Formula & Space group & Functional & n$_{∞}$ & Electronic dielectric constant & Refractive index at a wavelength of 589 nm & Long-wavelength refractive-index anisotropy & Birefringence (λ = 589 nm) & Abbe number V$_{d}$ \\
\hline
orthorhombic C$_{12}$H$_{8}$Cl$_{2}$N$_{4}$Ni & Fdd2 & r2SCAN+rVV10 shifted to the HSE06 gap & 1.82 & 3.31 & 1.86 & 0.337 & 0.376 & 24 \\